Simulation summary

Sr2Pd4Zn3Ge [P-4m2]
functional: DFT-r2SCAN
orbital-resolved DOS at EF for Sr 4d (eV⁻¹ per Sr atom): 0.58
orbital-resolved DOS at EF for Pd 4d (eV⁻¹ per Pd atom): 0.24
orbital-resolved DOS at EF for Zn 3d (eV⁻¹ per Zn atom): 0.007
orbital-resolved DOS at EF for Ge 4s (eV⁻¹ per Ge atom): 0.035
orbital-resolved DOS at EF for Ge 4p (eV⁻¹ per Ge atom): 0.95

SiB4O8 [Pba2]
functional: DFT-r2SCAN
formation energy: -2.60 eV per atom

SrSn2As2(0001)/ferroelectric orthorhombic ZrO2(100) Schottky contact
functional: r2SCAN+rVV10 with HSE06 band edges
remark: this method failed a lab check: a barrier's change between two metals on one substrate
n-SBH: 1.36 eV
p-SBH: 4.14 eV

La2W3O12 [P-421m]
functional: r2SCAN0
high-frequency dielectric constant: 2.81
lowest zone-center optical phonon frequency: 36 1/cm
max. Gamma-point phonon frequency (incl. LO/TO splitting): 1037 1/cm

NiPtS4 [P2/m]
functional: r2SCAN+rVV10
rms atomic displacement of nickel per Cartesian direction at 298 K: 0.081 Å
rms atomic displacement of platinum per Cartesian direction at 298 K: 0.076 Å
rms atomic displacement of sulfur per Cartesian direction at 298 K: 0.089 Å

ZrNbO4F [Pmma]
functional: DFT-r2SCAN
average electron effective mass: 0.55 m_0

C4H4N2O3 [P-1]
functional: DD-r2SCANH
calculated minimum direct band gap: 5.485 eV

Ag2Ni3(HPO4)(PO4)2 [Ima2]
functional: r2SCAN+U
formation energy: -1.75 eV per atom

C7H3AgN2O6 [P21/c]
functional: r2SCAN+rVV10 shifted to the HSE06 gap
calculated energy difference ΔE (absorption onset minus band gap): 0.04 eV
direct absorption edge (α = 10 μm⁻¹): 4.15 eV
α_dir(589 nm): 0.00 per μm
theoretical maximum power conversion efficiency of a 0.5 μm thick solar cell from direct absorption: 12.1 %

Ca3Fe2TiO8 [P21]
functional: r2SCAN+U
remark: without LO-TO splitting
highest Γ-point phonon frequency: 775 1/cm

La5AsS4 [I4/mmm]
functional: DFT-r2SCAN
r2SCAN square-wire resistivity ρ (w = 8 nm, T = 300 K): 35.5 μΩ cm

Ti2Mo3 [R-3m], (11-20) slab, 13.2 Å thick
functional: PET-OMat-S (machine-learned potential)
specific surface energy: 2.23 J/m^2

RbLaSe2 [R-3m]
functional: r2SCAN+rVV10
first-order pressure coefficient of the electronic gap: -45.0 meV/GPa
calculated volumetric deformation potential of the energy gap: 1.63 eV
calculated hydrostatic deformation potential of the lowest direct gap (dE/d ln V): 2.04 eV
B: 36.1 GPa

NbPt3S8 [P-3m1], +2.4% biaxial strain in the (0001) plane
functional: rev-vdW-DF2
near-Fermi-level density of states (DOS, window half-width ≈ 0.4 eV): 0.260 states/eV per atom
E_strain: 12.62 meV/atom
average of the two in-plane principal stresses (tension taken as positive): 4.485 GPa

Hf3TiFe4 [P4/mmm]
functional: DFT-PBEsol
min. optical phonon freq. at Γ (imag. as negative): 56.95 1/cm

Nb3Al [P42/n], (130) slab
functional: DFT-r2SCAN
specific surface energy: 2.13 J/m^2